First-principles data

CB electrons in SiP₂Se₆ [#146] was studied in r²SCAN+SOC, where its maximum PF/τ at 300 K with a Seebeck coefficient of at least 100 μV/K in magnitude equals 1.9 ×10¹⁰ W/(m K² s).

Within r²SCAN+rVV10, OsBr₂Cl₂ [#65] is found to have a conduction-band effective mass of 2.90 mₑ.